Simulation summary

Q: What does r²SCAN give for BaLaON in Pmc21?
A: The electron density-of-states effective mass is 0.49 m0, the CB effective density of states at 300 K is 8.5e+18 cm^-3, the energy offset of the second conduction band from the first is 0.77 eV, the effective mass of a hole (m*_h) is 1.7 m0, the hole density-of-states effective mass is 2.3 m0 and the valence band effective density of states N_v at 300 K is 8.5e+19 cm^-3.

Task: estimate the r2SCAN+rVV10 result for K3Pm2BiSe6 in C2/m.
Answer: electron density-of-states effective mass 1.6 m0, CB effective density of states at 300 K 5e+19 cm^-3, energy offset of the second conduction band from the first 0.24 eV, effective mass of a hole (m*_h) 1.8 m0, hole density-of-states effective mass 5.8 m0 and valence band effective density of states N_v at 300 K 3.5e+20 cm^-3